{"formula": "GaAl4N5", "sg": "Imm2", "case": "+0.5% uniaxial strain along [100]", "xc": "r²SCANh", "calculated smallest direct gap [eV]": 4.484}
{"formula": "tetragonal La2O2Te(102)/orthorhombic Cs2S3(010) interface, lattice match 2", "xc": "r²SCAN+rVV10", "work of separation [J/m²]": 0.423, "shortest distance across [Å]": 2.99, "interface dipole [eV]": 1.47}
{"formula": "ordered Si0.5Sn0.5", "sg": "P6_3mc", "case": "-1.5% biaxial strain in the (0001) plane", "xc": "DFT (PBEsol)", "energy relative to the unstrained cell [meV/atom]": 5.665, "mean in-plane stress, positive in tension [GPa]": -2.300}
{"formula": "Ir2HgO6", "sg": "C2/m", "xc": "r2SCAN meta-GGA", "energy above hull [meV/atom]": 92, "cohesive energy [eV/atom]": 4.19, "density [g/cm³]": 9.87, "formation energy with spin-orbit coupling [eV/atom]": -0.678}
{"formula": "Bi5Ag6Cs12ICl36", "sg": "C2/m", "xc": "HSEsol", "energy of formation [eV per atom]": -1.39}
{"formula": "Mo(PO4)F", "sg": "C2/m", "xc": "r²SCAN+U", "nearest neighbours (P–O) [Å]": 1.52, "nearest neighbours (Mo–O) [Å]": 1.95, "nearest neighbours (Mo–F) [Å]": 2.05}
{"formula": "KCoO2", "sg": "P4/nmm", "case": "-2% biaxial strain in the (001) plane", "xc": "B3LYP", "remark": "not the ground state; without LO-TO splitting", "top optical phonon [cm⁻¹]": 781}
{"formula": "HfFeSr2O6", "sg": "P4/mmm", "xc": "r²SCAN+U", "magnetisation [T]": 0.36, "spin polarisation at Fermi level [%]": 100}
{"formula": "ordered Sn0.5Ge0.5Se2", "sg": "C2/m", "case": "+1.5% biaxial strain in the (100) plane, other dimensions held", "xc": "PET-OMAD-S+D3(BJ) (machine-learned potential)", "remark": "doubtful: it relaxed to a cell whose proportions differ from the given one's by over 8%", "lowest optical phonon at the zone centre (negative if imaginary) [cm⁻¹]": 62.83}
{"formula": "SnAuAs", "sg": "R3m", "xc": "DFT (PBEsol)", "lowest optical phonon at the zone centre (negative if imaginary) [cm⁻¹]": 52.85}
{"formula": "2D heterostructure GaS/HfSe3", "xc": "r²SCAN+rVV10 with HSE06 band edges", "remark": "this method failed a lab check: barrier for holes", "hole barrier from the lower sheet into the upper [eV]": 1.13}
{"formula": "Sr2MgSbO6", "sg": "Fm-3m", "xc": "r2SCAN meta-GGA", "bulk modulus [GPa]": 132}